Calculated properties

α-SnS by rVV10 → volume of the conventional unit cell (Z = 4) 207.1 Å³
Cu$_{2}$Ta$_{4}$O$_{11}$ (Ama2, #40) by r2SCAN → volume of the conventional unit cell 842.5 Å³, number of atoms in the cell 68
CaTaO$_{2}$N (Pmc2$_{1}$, #26) by r2SCAN → volume of the conventional unit cell (Z = 4) 245.2 Å³
Ba$_{8}$Mn$_{3}$N$_{8}$ (C2/m, #12) by r2SCAN → volume of the conventional unit cell (Z = 2) 857.3 Å³, volume per atom 22.56 Å³
Cs$_{2}$CrF$_{2}$I$_{4}$ (I4/mmm, #139) by PBEsol → volume of the conventional unit cell 662.0 Å³, number of formula units Z 2, volume per atom 36.78 Å³
Ru$_{4}$NiPd$_{3}$Si$_{4}$ (I-42m, #121) by PBEsol → volume of the conventional unit cell 321.6 Å³, number of formula units Z 2
Mn2Rh5Cu (I4/mmm) by PET-OMat-S (machine-learned potential) (remark: not the ground state) → volume of the conventional unit cell 217.3 Å³, number of formula units Z 2
Sc$_{2}$O$_{2}$ClBr (P4mm, #99) by MACE-MPA-0 (machine-learned potential) → volume of the conventional unit cell 114.3 Å³, number of atoms in the cell 6
PbSnO$_{3}$ (I4/mcm, #140) by r2SCAN → volume of the conventional unit cell 270.5 Å³, number of formula units Z 4, volume per atom 13.53 Å³
Cs$_{3}$AcNb$_{2}$O$_{8}$ (P-3m1, #164) by r2SCAN → volume of the conventional unit cell 312.1 Å³, number of formula units Z 1, volume per atom 22.29 Å³
NaK2TlBr4 (Cmmm) by LDA → volume of the conventional unit cell 495.6 Å³, number of formula units Z 2, volume per atom 30.97 Å³
ScZr$_{2}$Ni$_{2}$ (P4/mbm, #127) by PBEsol → volume of the conventional unit cell 171.8 Å³, number of formula units Z 2
Cd2Zn2SeTe3 (R3m) by PBEsol0+SOC → volume of the conventional unit cell (hexagonal axes) 704.6 Å³, number of formula units Z 3, volume per atom 29.36 Å³
Y$_{2}$FeC$_{2}$ (C2/m, #12) by PET-OMat-S (machine-learned potential) → volume of the conventional unit cell 311.7 Å³, number of formula units Z 4
vacancy-ordered double perovskite Cs2TeCl6 (Fm-3m) by PET-MAD-S 1.6 (machine-learned potential) → volume of the conventional unit cell (36 atoms) 1173 Å³
TaMoAs2 (P-3m1) by r2SCAN+SOC → volume of the conventional unit cell 66.87 Å³, number of atoms in the cell 4
BePbGe2P4 (I-4) by r2SCAN → volume of the conventional unit cell (Z = 2) 344.1 Å³
La$_{4}$Y$_{26}$HgN$_{30}$ (I4/mmm, #139) by r2SCAN → volume of the conventional unit cell (Z = 2) 1895 Å³, volume per atom 15.53 Å³
Gd$_{2}$GeAt$_{2}$ (P-3m1, #164) by r2SCAN+rVV10 → volume of the conventional unit cell (5 atoms) 173.6 Å³, volume per atom 34.72 Å³
Ag2Ga2SSe3 (P3m1) by PBE+D3(BJ) → volume of the conventional unit cell (8 atoms) 196.3 Å³
AlB$_{2}$N$_{2}$P (P3m1, #156) by r2SCAN → volume of the conventional unit cell (6 atoms) 57.36 Å³
In$_{4}$S$_{3}$Se$_{3}$ (P2/m, #10) by PBE+D3(BJ) → volume of the conventional unit cell 239.1 Å³, number of formula units Z 1
BaBeCl$_{4}$ (I-4, #82) by r2SCAN+rVV10 → volume of the conventional unit cell (12 atoms) 278.4 Å³
Pr$_{2}$Nd$_{2}$NBr$_{2}$Cl$_{3}$ (C2/m, #12) by r2SCAN+rVV10 → volume of the conventional unit cell 521.2 Å³, number of formula units Z 2